{"formula": "orthopyroxene MnGeO3", "xc": "AM05", "unit cell volume (80 atoms) [Å³]": 980.0}
{"formula": "monoclinic Ti2MoZr6N3", "sg": "C2/m", "xc": "r2SCAN+rVV10", "unit cell volume (24 atoms) [Å³]": 401.5}
{"formula": "trigonal Cd12S9TeSe2", "sg": "P31m", "xc": "r2SCAN meta-GGA", "unit cell volume (Z = 1) [Å³]": 642.0}
{"formula": "ZnSiS3", "sg": "R-3", "xc": "PET-OMat-S+D3(BJ) (machine-learned potential)", "unit cell volume (hexagonal axes, 30 atoms) [Å³]": 526.6}
{"formula": "L12 FePd3", "sg": "Pm-3m", "xc": "HSE06 hybrid DFT", "unit cell volume (4 atoms) [Å³]": 57.97, "volume per atom [Å³]": 14.49}
{"formula": "InAs3O9", "sg": "P63/m", "xc": "r2SCAN meta-GGA", "unit cell volume [Å³]": 450.1, "number of formula units Z": 2, "volume per atom [Å³]": 17.31}
{"formula": "orthorhombic Y2WO6", "sg": "P2_12_12_1", "xc": "HSE06 hybrid DFT", "unit cell volume [Å³]": 481.0, "number of formula units Z": 4}
{"formula": "orthorhombic Zr2NiN", "sg": "Cmcm", "xc": "r2SCAN meta-GGA", "unit cell volume (16 atoms) [Å³]": 231.5}
{"formula": "tetragonal Ga5P4As", "sg": "I-4", "xc": "DFT (PBEsol)", "unit cell volume [Å³]": 411.6, "number of formula units Z": 2}
{"formula": "In2GeSiO7", "sg": "Cm", "xc": "MACE-MPA-0 (machine-learned potential)", "unit cell volume (Z = 2) [Å³]": 284.9, "volume per atom [Å³]": 12.95}
{"formula": "SrZrSb2", "sg": "R-3m", "xc": "DFT (PBE)", "unit cell volume (hexagonal axes) [Å³]": 369.7, "number of atoms in the cell": 12}
{"formula": "rocksalt AgBr", "xc": "rev-vdW-DF2", "unit cell volume (Z = 4) [Å³]": 191.4}
{"formula": "CrFeCoCd", "sg": "F-43m", "xc": "DFT (PBEsol)", "unit cell volume (Z = 4) [Å³]": 218.1}
{"formula": "SiGe", "sg": "Pmm2", "xc": "PET-MAD-S 1.6 (machine-learned potential)", "unit cell volume (8 atoms) [Å³]": 171.2}
{"formula": "KRb3I4Br2Cl2", "sg": "P1", "xc": "DFT (PBEsol)", "unit cell volume [Å³]": 495.3, "number of atoms in the cell": 12, "volume per atom [Å³]": 41.27}
{"formula": "tetragonal PbSrTiSnO6", "sg": "P4/mmm", "xc": "DFT (PBE)", "unit cell volume (Z = 2) [Å³]": 267.2}
{"formula": "β-Ga2Se3", "xc": "DFT (PBE)", "unit cell volume (20 atoms) [Å³]": 524.2}
{"formula": "chalcopyrite CdGeP2", "sg": "I-42d", "xc": "r2SCAN meta-GGA", "unit cell volume [Å³]": 359.5, "number of atoms in the cell": 16}
{"formula": "monoclinic TaOI2", "sg": "C2/m", "xc": "PET-MAD-S 1.6+D3(BJ) (machine-learned potential)", "unit cell volume [Å³]": 426.3, "number of atoms in the cell": 16}
{"formula": "rhombohedral HfTa3O6", "sg": "R-3", "xc": "r2SCAN meta-GGA", "unit cell volume (hexagonal axes, Z = 6) [Å³]": 833.3, "volume per atom [Å³]": 13.89}
{"formula": "tetragonal KI3", "sg": "I4/mmm", "xc": "PBE+D3(BJ)", "unit cell volume (Z = 2) [Å³]": 316.5}
{"formula": "tetragonal CsGaO2", "sg": "I-42d", "xc": "r2SCAN meta-GGA", "unit cell volume [Å³]": 284.5, "number of formula units Z": 4}
{"formula": "monoclinic Ag2CuSiS2Se2", "sg": "C2", "xc": "r2SCAN meta-GGA", "unit cell volume [Å³]": 345.3, "number of atoms in the cell": 16, "volume per atom [Å³]": 21.58}
{"formula": "monoclinic Mg(SO3F)2·2H2O", "sg": "P2_1/c", "xc": "r2SCAN+rVV10", "unit cell volume (Z = 2) [Å³]": 383.9}
{"formula": "Rb3GeCl7", "sg": "P4/mbm", "xc": "r2SCAN+rVV10", "unit cell volume (22 atoms) [Å³]": 630.7}
{"formula": "Au4C2N3F3", "sg": "P-62m", "xc": "PBE+D3(BJ)", "unit cell volume [Å³]": 189.2, "number of formula units Z": 1}
{"formula": "orthorhombic TiPd3", "sg": "Pmmn", "xc": "DFT (PBEsol)", "unit cell volume (Z = 2) [Å³]": 116.3}
{"formula": "4H-Ag", "sg": "P6_3/mmc", "xc": "DFT (PBE)", "unit cell volume (4 atoms) [Å³]": 71.21, "volume per atom [Å³]": 17.80}
{"formula": "zincblende GaAs", "xc": "r2SCAN meta-GGA", "unit cell volume [Å³]": 182.0, "number of formula units Z": 4, "volume per atom [Å³]": 22.75}
{"formula": "hexagonal YAlSi", "sg": "P-6m2", "xc": "GAM", "remark": "doubtful: it relaxed to a cell whose proportions differ from the given one's by over 8%", "unit cell volume (3 atoms) [Å³]": 54.70}
{"formula": "tetragonal LaRuIrSi2", "sg": "I-4m2", "xc": "r2SCAN meta-GGA", "unit cell volume (10 atoms) [Å³]": 177.6, "volume per atom [Å³]": 17.76}
{"formula": "KSrSb", "sg": "P63/mmc", "xc": "DFT (PBEsol)", "unit cell volume (Z = 2) [Å³]": 204.9}